Simulation summary

Formula  Space group  Method  Remark  Energy of mixing from CsRbGeBr4 and CsRbGeCl4 in the I4mm structure [meV/atom]
CsRbGeBr$_2$Cl$_2$  I4mm, No. 107  HSE06  doubtful: the cell and its end members may not have kept one structure  17.74